Computed values

Q: What does r2SCAN give for Ca2Ta2O7 (Fd-3m)?
A: The large-polaron binding energy for holes is 324 meV and the Fröhlich binding energy for electrons is 191 meV.

Task: estimate the r2SCAN result for Y₆MoO₁₂ (yttrium molybdenum oxide) (R-3).
Answer: large-polaron binding energy for holes 346 meV and Fröhlich binding energy for electrons 573 meV